{"compound": "Cl6CsKV", "space_group": "No. 8", "method": "r2SCAN+U+rVV10", "principal EFG component Vzz at the Cs site [×10²¹ V/m²]": 3.89, "EFG asymmetry parameter η at the Cs site": 0.68, "Cs NQCC (absolute value) [MHz]": 0.322, "position of the highest-frequency peak in the cesium NQR spectrum [MHz]": 0.066, "principal EFG component Vzz at the K site [×10²¹ V/m²]": 0.42, "EFG asymmetry parameter η at the K site": 0.75}
{"compound": "Ga6SrY2", "space_group": "No. 191", "method": "DFT-r2SCAN", "ε2^inter(0.5 eV)": 29, "ε2^inter(0.75 eV)": 17, "ε2^inter(1 eV)": 18, "ε2^inter(1.25 eV)": 14, "ε2^inter(1.5 eV)": 15, "ε2^inter(2 eV)": 15}
{"compound": "Ir2LaZn2", "space_group": "No. 123", "method": "DFT-r2SCAN", "ε2^inter(3 eV)": 13, "ε2^inter(5 eV)": 6.9}
{"compound": "B3CsO5", "space_group": "No. 19", "system": "p-type carriers", "method": "HSE06 with spin–orbit coupling", "remark": "The holes are so heavy that they may hop rather than move in bands, which the calculation assumes", "S at carrier concentration 1e+18 cm⁻³ and T = 300 K [uV/K]": 760, "S at carrier concentration 1e+19 cm⁻³ and T = 300 K [uV/K]": 562, "S at carrier concentration 1e+20 cm⁻³ and T = 300 K [uV/K]": 364, "S at carrier concentration 1e+21 cm⁻³ and T = 300 K [uV/K]": 170}
{"compound": "In2S3SeY2", "space_group": "No. 156", "method": "r2SCAN+rVV10 and r2SCAN", "remark": "signs depend on the cell's orientation", "piezoelectric stress constant (e15) [C/m²]": -0.15, "piezoelectric stress constant (e22) [C/m²]": -0.09, "piezoelectric stress constant (e31) [C/m²]": -0.54, "piezoelectric stress constant (e33) [C/m²]": -1.13}
{"compound": "GeNi7P2", "space_group": "No. 139", "method": "DFT-r2SCAN", "average atomic basin volume of nickel from Bader analysis [Å³]": 10.8, "average atomic basin volume of germanium from Bader analysis [Å³]": 13.0, "average atomic basin volume of phosphorus from Bader analysis [Å³]": 12.9}
{"compound": "C9H7NS2", "space_group": "No. 14", "method": "r2SCAN+rVV10", "effective hole mass parallel to b [m_e]": 15, "effective mass of holes at 30° to the bc-plane normal [m_e]": 19, "hole effective mass mh* at 11° to the [10−1] axis [m_e]": 28}
{"compound": "Ga2BP3", "space_group": "Cmc21", "system": "-1.5% uniaxial strain along [010]", "method": "DFT-r2SCAN", "d_max from P to its first coordination shell [Å]": 2.052, "⟨ε⊥⟩ [%]": 0.266}